1. Si (space group C2/m), at 300 K: r2SCAN median free path of the heat carriers 330 nm, median v_g of heat-carrying phonons 4.3 km s⁻¹, median lifetime of heat-carrying phonons 67 ps
2. WMoVCrC2 (space group P4mm), on the lattice of NbMoVCrC2: HSE06 (remark: without LO-TO splitting) ω_max(Γ) 698 cm⁻¹
3. NbWSSe3 (space group P3m1): HSE06+D3(BJ) C33 90.45 GPa, C44 22.20 GPa, polycrystalline Poisson's ratio ν (Hill average) 0.228
4. Ir5Ge3 (space group Pbam): r2SCAN incompressibility 225 GPa